Simulation summary

Compound & Symmetry & Functional & Result \\
\hline
LuVO$_{3}$ & #62 & r²SCAN & cell volume V 217.7 Å³; number of atoms in the cell 20 \\
Cs$_{2}$ZnHfS$_{4}$ & #70 & r2SCAN+rVV10 & cell volume V (64 atoms) 2036 Å³; volume per atom 31.82 Å³ \\
fluorite CeO$_{2}$ & - & PET-OMat-S+D3(BJ) (machine-learned potential) & cell volume V (12 atoms) 160.2 Å³; volume per atom 13.35 Å³ \\
Ti & P6/mmm & MEAM (force field) & cell volume V (3 atoms) 53.24 Å³; volume per atom 17.75 Å³ \\
Ti$_{3}$VAl$_{2}$C$_{2}$ & #156 & MACE-MPA-0 (machine-learned potential) & cell volume V (Z = 1) 106.7 Å³; volume per atom 13.34 Å³ \\
CuIrO$_{3}$ & #4 & r²SCAN & cell volume V (Z = 16) 828.0 Å³; volume per atom 10.35 Å³ \\
beta-ZrSi & #63 & PET-OMAD-S (machine-learned potential) & cell volume V 138.3 Å³; number of formula units Z 4 \\
SiSe$_{2}$ & #164 & PBEsol+D3(BJ) & cell volume V (3 atoms) 59.20 Å³ \\